Within r²SCAN, Ca16Mg12Pd (space group Cm) is found to have a cell volume V (Z = 2) of 1870 Å³.
Within PET-OMat-S (machine-learned potential), Ru4Ir (space group No. 164) is found to have a unit cell volume of 139.3 Å³ and a number of formula units Z of 2.
Within r2SCAN+rVV10, MgY2SiO6 (space group No. 148) is found to have a unit cell volume (hexagonal axes) of 304.9 Å³ and a number of atoms in the cell of 30.
Within r²SCAN, Pd2Au (space group No. 71) is found to have a cell volume (Z = 2) of 94.62 Å³ and a volume per atom of 15.77 Å³.
Sc4Ag4AlGa3 (space group No. 44) was studied in GGA-PBEsol, where its volume of the conventional unit cell equals 431.4 Å³ and its number of formula units Z equals 2.
Within r2SCAN+U, MnTeO4 (space group No. 14) is found to have a unit-cell volume of 142.3 Å³ and a number of formula units Z of 2.
Sc4RhInGa2 (space group R-3m) was studied in GGA-PBEsol, where its unit cell volume (hexagonal axes) equals 446.2 Å³, its number of atoms in the cell equals 24 and its volume per atom equals 18.59 Å³.
Within rVV10, TiVMn2S8 (space group No. 2) (remark: doubtful) is found to have a unit cell volume (Z = 1) of 220.0 Å³.
WTiMoS6 (space group No. 156) was studied in HSE06+D3(BJ), where its volume of the conventional unit cell equals 152.8 Å³ and its number of formula units Z equals 1.
Within GGA-PBEsol, AgCuBi (space group No. 139) is found to have a cell volume (12 atoms) of 233.8 Å³.
Within AM05, CdNi2AuN (space group P4/mmm) is found to have a cell volume V (Z = 1) of 64.26 Å³ and a volume per atom of 12.85 Å³.
YAgBi22Al8O48 (space group No. 1) was studied in r2SCANh, where its volume of the conventional unit cell (80 atoms) equals 1214 Å³.
Within r2SCAN+rVV10, Ac2Rh2I (space group No. 187) is found to have a conventional cell volume (Z = 1) of 152.3 Å³.
Within r²SCAN, AlNb2C2 (space group No. 71) is found to have a cell volume (Z = 2) of 124.0 Å³.
cubic antiperovskite Ba3BiN was studied in r2SCAN+rVV10, where its unit cell volume equals 167.4 Å³ and its number of formula units Z equals 1.
Within vdW-DF2, MgZnSiGeO6 (space group No. 8) is found to have a volume of the conventional unit cell of 191.2 Å³ and a number of atoms in the cell of 20.
Within MS0, B2 YbZn (space group Pm-3m) is found to have a unit cell volume (2 atoms) of 43.97 Å³.
Within SevenNet-l3i5+D3(BJ) (machine-learned potential), KLiTaNbO6 (space group No. 146) is found to have a cell volume (hexagonal axes) of 377.2 Å³, a number of formula units Z of 3 and a volume per atom of 12.57 Å³.
ScSbSeTe2 (space group No. 12) was studied in rVV10, where its unit cell volume equals 617.9 Å³ and its number of atoms in the cell equals 20.
Cd4SeTe3 (space group No. 166) was studied in r²SCAN, where its volume of the unit cell (hexagonal axes) equals 643.4 Å³ and its number of formula units Z equals 3.
Within PET-OMat-S (machine-learned potential), Ti5RhAl10 (space group No. 99) is found to have a volume of the unit cell (Z = 1) of 251.7 Å³ and a volume per atom of 15.73 Å³.
Within r²SCAN, LaCu (space group No. 62) is found to have a cell volume of 196.6 Å³, a number of formula units Z of 4 and a volume per atom of 24.58 Å³.
Sr3Al4Si2 (space group No. 12) was studied in r²SCAN, where its unit cell volume equals 468.9 Å³ and its number of atoms in the cell equals 18.
Within r²SCAN, BaCaCoN2 (space group No. 12) is found to have a volume of the conventional unit cell (20 atoms) of 381.6 Å³.